DFT results

Q: What does r2SCAN give for Sc₈CTe₄S₃ (space group R3̄m)?
A: The plasma energy ħω_p is 2.10 eV, the rms Fermi velocity ⟨v_F²⟩^(1/2) is 3.12 ×10⁵ m/s, the ρλ is 38.1 ×10⁻¹⁶ Ω m², the ħω_p,min is 1.21 eV, the max. plasma freq. is 2.42 eV and the product of resistivity and electron mean free path along the most favourable axis is 29.6 ×10⁻¹⁶ Ω m².